LaMg3N3 (R-3m)
functional: DFT-r2SCAN
cell volume V (hexagonal axes): 2407 Å³
number of formula units Z: 24

SnSb2 (P4/nmm)
functional: r²SCAN+rVV10
unit cell volume: 171.4 Å³
number of atoms in the cell: 6
volume per atom: 28.56 Å³

CuTaS3 (Pnma)
functional: DFT-PBEsol
unit-cell volume (20 atoms): 380.3 Å³

AlBSb2 (P-6m2)
functional: PBE+D3(BJ)
volume of the unit cell (Z = 1): 116.5 Å³
volume per atom: 29.13 Å³

Rb2LiTlCl6 (Fm-3m)
functional: r²SCAN+rVV10
unit cell volume: 1058 Å³
number of formula units Z: 4

Pt4GeSi (P-6m2)
functional: MACE-MPA-0 (machine-learned potential)
unit cell volume: 91.78 Å³
number of formula units Z: 1

LiInI (I4/mmm)
functional: DFT-r2SCAN
volume of the conventional unit cell (24 atoms): 713.0 Å³
volume per atom: 29.71 Å³

ScRh2Al (P4/mmm)
functional: DFT-r2SCAN
unit-cell volume (4 atoms): 59.08 Å³

MoPt5 (P2/m)
functional: DFT-PBEsol
unit-cell volume: 90.03 Å³
number of formula units Z: 1

Zr4SeS3 (I4mm)
functional: DFT-r2SCAN
volume of the conventional unit cell (16 atoms): 299.9 Å³

NiAs-type TiS
functional: DFT-HSE06
unit-cell volume (Z = 2): 57.64 Å³
volume per atom: 14.41 Å³

CsLu7S11 (Cmce)
functional: BEEF-vdW
unit cell volume (152 atoms): 3954 Å³

Cu15IrB16Se16S16 (P1)
functional: r²SCANh
unit cell volume (Z = 1): 986.2 Å³

K2Pb2O3 (I213)
functional: r²SCAN+rVV10
volume of the unit cell (Z = 4): 582.1 Å³

Cu3Ta6WO19 (P63/m)
functional: DFT-r2SCAN
cell volume (Z = 2): 676.3 Å³
volume per atom: 11.66 Å³

RbAu4Tl6 (P-6m2)
functional: DFT-r2SCAN
unit cell volume (Z = 1): 293.6 Å³

Mg3TeO6 (C2/c)
functional: DFT-r2SCAN
volume of the conventional unit cell (Z = 12): 1332 Å³

Ni5Sn (C2/m)
functional: DFT-r2SCAN
unit cell volume (Z = 2): 142.1 Å³

RuCo3Si4 (R3)
functional: PET-OMat-S (machine-learned potential)
unit cell volume (hexagonal axes): 276.2 Å³
number of atoms in the cell: 24

C54 TiSi2 (Fddd)
functional: DFT-PBEsol
unit cell volume: 331.0 Å³
number of atoms in the cell: 24

Sc2Al3BN6 (R3)
functional: PET-OMat-S (machine-learned potential)
cell volume V (hexagonal axes): 390.3 Å³
number of formula units Z: 3
volume per atom: 10.84 Å³

NiIrCl5 (P-1)
functional: r²SCAN+U+rVV10
unit cell volume: 283.1 Å³
number of atoms in the cell: 14

In4N3P (P3m1)
functional: r²SCAN+D3(BJ)
unit cell volume: 140.8 Å³
number of atoms in the cell: 8

Ge4Sn5SiC6 (Cm)
functional: DFT-PBEsol
unit cell volume: 537.1 Å³
number of formula units Z: 2

α-quartz SiO2 (P3121)
functional: non-SCC DFTB (tight binding)
cell volume (9 atoms): 110.6 Å³

cubic perovskite CsCaCl3
functional: SCAN
unit cell volume (5 atoms): 157.1 Å³

antifluorite Mg2Si
functional: DFT-PBEsol
volume of the unit cell: 253.1 Å³
number of atoms in the cell: 12

Ni29Al5P5 (P4mm)
functional: DFT-r2SCAN
volume of the conventional unit cell (39 atoms): 434.5 Å³

RbGd2AgS4 (Cmcm)
functional: r²SCAN+rVV10
conventional cell volume (32 atoms): 793.6 Å³

GeBiSbS4 (R3m)
functional: rev-vdW-DF2
unit cell volume (hexagonal axes, Z = 3): 479.3 Å³

KNaWCl6 (F-43m)
functional: DFT-PBEsol
volume of the unit cell (36 atoms): 880.9 Å³
volume per atom: 24.47 Å³

SiGe9 (Cm)
functional: PET-MAD-S 1.6 (machine-learned potential)
volume of the conventional unit cell: 452.8 Å³
number of formula units Z: 2